Calculated properties

r²SCAN predicts that NaInSnF6 (space group P42nm) has a unit cell volume of 287.3 Å³ and a number of atoms in the cell of 18.
HSE06 gives monoclinic Ba2In2O5 (space group P2_1/c) a unit cell volume of 411.6 Å³ and a number of atoms in the cell of 18.